| Compound | Space group | Method | Remark | Result |
|---|---|---|---|---|
| Ca₂LaAg₂Al₇ | R3̄m, #166 | r²SCAN | - | volume of the conventional unit cell (hexagonal axes) 736.7 Å³; number of formula units Z 3 |
| cubic calcium metagermanate perovskite | Pm3̄m, #221 | HSE | - | unit cell volume 51.93 Å³; number of atoms in the cell 5 |
| HfTiN2 | P-6m2 | GGA-PBEsol | - | cell volume V (4 atoms) 41.52 Å³; volume per atom 10.38 Å³ |
| MnTeS | F4̄3m, #216 | r²SCAN | - | cell volume V (Z = 16) 1112 Å³ |
| MgB₄ (magnesium tetraboride) | Pnma, #62 | MACE-MPA-0 (machine-learned potential) | - | unit-cell volume (20 atoms) 177.4 Å³ |
| ordered CdAl₁.₅Ga₀.₅Te₄ | C2, #5 | r²SCAN | - | cell volume V (28 atoms) 924.6 Å³ |
| hexagonal tungsten trioxide | P6/mmm, #191 | DFT-LDA | - | unit-cell volume 176.5 Å³; number of atoms in the cell 12 |
| UNi2Al3 | P6/mmm | HSE | not the ground state; doubtful | cell volume V 95.04 Å³; number of atoms in the cell 6 |